Ga2La3O10Sr3 (Fmm2, #42) by PBEsol → cell volume 1032 Å³, number of formula units Z 4
Al4AsSb3 (R-3m, #166) by AM05 → cell volume V (hexagonal axes, 24 atoms) 520.9 Å³
LaCu2Si (R-3m) by r2SCAN → cell volume (hexagonal axes) 222.4 Å³, number of atoms in the cell 12
Ca2InTaO6 (C2/m) by r2SCAN → unit cell volume (Z = 2) 253.2 Å³, volume per atom 12.66 Å³
Al2CuN4V (I-42m, #121) by r2SCAN → unit cell volume (Z = 2) 170.6 Å³
AuGaZr (F-43m, #216) by r2SCAN → volume of the conventional unit cell 245.8 Å³, number of atoms in the cell 12, volume per atom 20.49 Å³
RbSc(SeO3)2 (P63mc) by r2SCAN+D3 → unit cell volume 326.0 Å³, number of atoms in the cell 20
O6PuTa (C2/m, #12) by r2SCAN+U → volume of the conventional unit cell 233.6 Å³, number of formula units Z 2, volume per atom 14.60 Å³
LuPt (Cmcm, #63) by HSE06 → conventional cell volume 169.3 Å³, number of formula units Z 4
CuCr2O7 (C2/c) by r2SCAN+U → conventional cell volume (Z = 4) 613.2 Å³
CGe3Si4 (P-43m, #215) by r2SCAN → cell volume 144.1 Å³, number of formula units Z 1, volume per atom 18.01 Å³
GaY9Zn2 (Cmmm, #65) by PET-MAD-S 1.6 (machine-learned potential) → unit cell volume (Z = 2) 676.0 Å³
tetragonal zirconium trialuminide by LDA → cell volume V (Z = 4) 267.0 Å³, volume per atom 16.69 Å³
LaN6Sr3 (R3c, #161) by r2SCAN → unit cell volume (hexagonal axes, 60 atoms) 930.0 Å³
cubic perovskite lanthanum iron oxide by PBE → unit-cell volume (Z = 1) 57.91 Å³
C6NbSi2VW2 (Cm, #8) by PET-OMAD-S (machine-learned potential) → volume of the unit cell 283.6 Å³, number of atoms in the cell 24, volume per atom 11.82 Å³
Gd2Li11Pb5 (P-3m1, #164) by PBE+U → unit-cell volume 396.9 Å³, number of atoms in the cell 18
Li3CeSb2 (P-3m1) by MACE-MPA-0 (machine-learned potential) → volume of the unit cell (6 atoms) 134.1 Å³
Ca2O3Zn (P-3m1, #164) by HSE06 → unit cell volume (6 atoms) 74.23 Å³, volume per atom 12.37 Å³
AgF2Ni (R-3m, #166) by SevenNet-l3i5 (machine-learned potential) → volume of the unit cell (hexagonal axes, Z = 3) 191.2 Å³
AuGa2Ti (P4/mmm, #123) by r2SCAN → conventional cell volume 63.60 Å³, number of atoms in the cell 4
Mn2NiPd5 (Cmmm, #65) by r2SCAN → unit cell volume 229.4 Å³, number of atoms in the cell 16
CsHSe (P21/m) by r2SCAN+D3(BJ)-ATM → cell volume (6 atoms) 199.4 Å³, volume per atom 33.23 Å³
AlGaLu2O6 (P2_1/c, #14) by HSE06 → unit cell volume 206.2 Å³, number of atoms in the cell 20, volume per atom 10.31 Å³
CuSe2NbO7 (Cmcm) by LDA+U → unit-cell volume (44 atoms) 545.0 Å³
MoReW2 (Ama2, #40) by SevenNet-0 (machine-learned potential) → unit-cell volume (16 atoms) 256.4 Å³, volume per atom 16.02 Å³
Fe3Ni2Pt4 (C2/m, #12) by PBEsol → conventional cell volume (Z = 2) 233.6 Å³
FeO (Fm-3m) by r2SCAN+rVV10 → unit-cell volume (Z = 4) 75.84 Å³
Li2O3V (P-1, #2) by r2SCAN+U → volume of the conventional unit cell (12 atoms) 102.6 Å³, volume per atom 8.550 Å³
Al2Hf3N5 (R3m, #160) by r2SCAN → unit cell volume (hexagonal axes) 353.1 Å³, number of formula units Z 3
Pb4S3Se (R-3m, #166) by LDA → cell volume (hexagonal axes) 602.2 Å³, number of formula units Z 3
AlLiSb (P-3m1, #164) by r2SCAN+rVV10 → unit cell volume (Z = 2) 144.5 Å³